Crystal, Space group, Functional, Result
BaAl2HfO6, R32, DFT (PBEsol), unit cell volume (hexagonal axes) 324.6 Å³; number of formula units Z 3
tetragonal InAgSe2, -, vdW-DF2, volume of the unit cell (Z = 4) 508.3 Å³
cubic perovskite TaNaO3, -, DFT-LDA, volume of the unit cell (Z = 1) 60.46 Å³
InAg8, #139, SOGGA11, cell volume V (Z = 2) 343.5 Å³
ULi2O4, #139, r2SCAN-L, unit-cell volume 195.3 Å³; number of formula units Z 2
AgBi3Se6, P-1, hybrid DFT (HSE06), unit cell volume (10 atoms) 280.2 Å³
CuBC4N4, P-43m, PET-MAD-S 1.6 (machine-learned potential), volume of the unit cell 156.3 Å³; number of atoms in the cell 10
Ir8Mg, #139, DFT (r2SCAN), conventional cell volume (Z = 2) 260.0 Å³
Ga3AlN3As, #8, DFT (PBEsol), volume of the unit cell (Z = 2) 218.1 Å³
PbNiO3, #148, r2SCAN+rVV10, unit cell volume (hexagonal axes) 426.7 Å³; number of atoms in the cell 30
rock-salt ScSe, #225, DFT (PBEsol), volume of the conventional unit cell 157.3 Å³; number of formula units Z 4
NbV2C, Cmcm, HSE12s, conventional cell volume (Z = 4) 185.3 Å³; volume per atom 11.58 Å³
Ti2HfPb3O9, #8, DFT-LDA, cell volume 377.2 Å³; number of formula units Z 2; volume per atom 12.57 Å³
CdAg2GeS2Te2, #42, DFT (r2SCAN), volume of the unit cell (32 atoms) 875.4 Å³
TiGeO4, Cmmm, DFT (PBEsol), unit cell volume (12 atoms) 119.0 Å³; volume per atom 9.914 Å³
Li2HOI, #62, PBE+D3(BJ), volume of the unit cell 366.2 Å³; number of atoms in the cell 20; volume per atom 18.31 Å³
CuIn8Sn, P4/mmm, DFT (r2SCAN), cell volume 494.0 Å³; number of atoms in the cell 20
Sc3InN4, #160, DFT (PBEsol), cell volume (hexagonal axes) 348.9 Å³; number of atoms in the cell 24
MnRu3Sn8, P422, MACE-MPA-0 (machine-learned potential), unit cell volume 240.7 Å³; number of atoms in the cell 12; volume per atom 20.06 Å³
SnSi3O8, #5, rigid-ion Morse (force field), unit cell volume 354.4 Å³; number of atoms in the cell 24
Ga3In2La3O12, #230, hybrid DFT (HSE06), unit-cell volume (160 atoms) 2173 Å³
NaAlGe, P4/nmm, PET-OMat-S (machine-learned potential), volume of the unit cell 130.6 Å³; number of atoms in the cell 6
GaSc2AlB2N6, Cm, PET-MAD-S 1.6 (machine-learned potential), unit cell volume 247.1 Å³; number of atoms in the cell 24; volume per atom 10.30 Å³
BiSn2Co3VTaTi, #8, DFT (PBEsol), conventional cell volume 302.6 Å³; number of atoms in the cell 18